r2SCAN+D3(BJ) gives Be4CdSSe4 (No. 44) (remark: doubtful) an electron effective mass m* of 0.38 m₀.
r2SCAN predicts that AlGe (No. 2) has a modulus of the germanium nuclear quadrupole coupling e²Qq/h of 51.6 MHz and a highest nuclear quadrupole resonance frequency of germanium of 8.42 MHz.
r2SCAN and r2SCAN+rVV10 gives rocksalt NaBr a total (electronic + ionic) dielectric constant of 6. Experimentally, it has a static permittivity of 6.4 (NaCl type, infrared reflectivity oscillator fit).
r2SCAN+rVV10 predicts that BaBiSb (No. 11) has a real part of the dielectric function at 633 nm of 9.0 and an imaginary part of the relative permittivity at 633 nm of 18.
r2SCAN+rVV10 gives C3H9Cl2PPt (No. 14) an EFG Vzz (P) of -2.58 ×10²¹ V/m² and a P-site field-gradient asymmetry parameter of 0.24.
r2SCAN with HSE06 band edges predicts that an aluminum dopant on a magnesium site in BaSrMgSi2O7 (No. 4) has a (-1/+1) level relative to the valence band maximum of 6.04 eV and a (-1/+1) level's depth below the conduction band minimum of 0.26 eV.
PBEsol gives In3Te2 (R-3m) a computed energy gap of 0.0 eV.
r2SCAN predicts that CeIrAlH2 (No. 194) has a max. atomic-sphere spin moment ms of 0.89 Bohr magnetons and an energy by which the best altermagnetic configuration is favored over the best non-altermagnetic one of -14 meV per magnetic atom.
r2SCAN predicts that Mn3Ni2RhP3 (No. 38) has a mean net atomic charge of Mn from Bader analysis of 0.95 e, a mean net atomic charge of Ni from Bader analysis of -0.01 e, a mean net atomic charge of Rh from Bader analysis of -0.38 e and a mean net atomic charge of P from Bader analysis of -0.82 e.
r2SCAN+rVV10 with HSE06 band edges gives a vanadium dopant on a copper site in CuCdAlTe3 (No. 8) a (0/+1) level relative to the valence band maximum of 1.16 eV and a (0/+1) level's depth below the conduction band minimum of 0.35 eV.
PBEsol gives ScCrRh4Al2 (No. 123) a resistivity at room temperature with current parallel to a of 64 μΩ cm, a b-axis resistivity at room temperature of 82 μΩ cm and a ρ (I ∥ c) at room temperature of 130 μΩ cm.
r2SCAN+rVV10 predicts that BaSrNiGe (R3m) has an EFG Vzz (Ba) of -8.85 ×10²¹ V/m², a Ba-site field-gradient asymmetry parameter of 0.00, a modulus of the barium nuclear quadrupole coupling e²Qq/h of 50.5 MHz, a highest nuclear quadrupole resonance frequency of barium of 25.3 MHz, an EFG Vzz (Sr) of -0.54 ×10²¹ V/m² and a Sr-site field-gradient asymmetry parameter of 0.00.